Calculated properties

- In2Zr2TiS6 (space group No. 12): r2SCAN (ρλ)_max (worst transport axis) 208 ×10⁻¹⁶ Ω m²
- Y4N2S2Se (space group No. 12), (010) surface, film 5.7 angstroms in thickness: HSE06 calculated direct gap Eg,dir 1.779 eV
- strontium dioxide (SrO2) (space group No. 63), -1% strain applied along the [100] axis: B3LYP calculated VBM–CBM gap 4.71 eV
- ScRuGa2 (space group No. 11): r2SCAN E_form -0.61 eV/atom
- Mo2ReSSe5 (space group No. 8), under biaxial strain of -2.4% in the (001) plane: rVV10 (remark: doubtful: the cell may not be fully relaxed) lowest q = 0 optical phonon frequency ν_opt (minus sign if imaginary) 58.43 cm^-1
- D022 niobium trialuminide: r2SCAN wavenumber shift per unit pressure of the highest-lying mode 4.1 cm-1/GPa, Gruneisen parameter of the highest phonon mode 1.54, minimum phonon Gruneisen parameter with a low-frequency cutoff of 50 cm-1 1.54, bulk modulus B 136 GPa
- P63mc CdSe(0001)A on a C2/m Ga4GeO8(20-1) substrate: r2SCAN+rVV10 with HSE06 band edges valence-band edge of CdSe above that of Ga4GeO8 2.58 eV, conduction-band edge of CdSe above that of Ga4GeO8 -0.21 eV
- Ge4Se3S (space group No. 2): r2SCAN+D4 interlayer slip barrier per unit area 5.30 meV/Å²